C6H14N2O2Si (#2) by r2SCAN+rVV10 → N 2p electron count per atom (filled states) 3.2, nitrogen 2p band centre (filled states only, valence band top at zero) -3.14 eV, H 1s electron count per atom (filled states) 0.7, hydrogen 1s band centre (filled states only, valence band top at zero) -3.98 eV, Si 3p electron count per atom (filled states) 1.5, silicon 3p band centre (filled states only, valence band top at zero) -3.77 eV
TlMo3Se3 (#176) by DFT-r2SCAN → Tl 6s electron count per atom (filled states) 1.9, thallium 6s band centre (filled states only, Fermi level at zero) -5.93 eV, Tl 6p electron count per atom (filled states) 0.9, Mo 4d electron count per atom (filled states) 5.1, molybdenum 4d band centre (filled states only, Fermi level at zero) -3.18 eV, Se 4p electron count per atom (filled states) 4.5
RbK2CdH5 (#140) by DFT-r2SCAN → H 1s electron count per atom (filled states) 1.6, hydrogen 1s band centre (filled states only, valence band top at zero) -1.49 eV
LaYGe (#139) by DFT-r2SCAN → La 5d electron count per atom (filled states) 2.0, lanthanum 5d band centre (filled states only, Fermi level at zero) -1.48 eV, La 4f electron count per atom (filled states) 0.1, lanthanum 4f band centre (filled states only, Fermi level at zero) -1.21 eV, Y 4d electron count per atom (filled states) 2.0, yttrium 4d band centre (filled states only, Fermi level at zero) -1.60 eV